Q: What does PET-OMat give for UCr₄C₄ in I4/m (temperature: 1600)?
A: The average linear CTE (300–1600 K, MD with a universal MLIP) is 8.6 ppm/°C and the largest minus smallest linear CTE along the crystallographic axes (300 to 1600 K, molecular dynamics with a foundation potential) is 11.6 ppm/°C.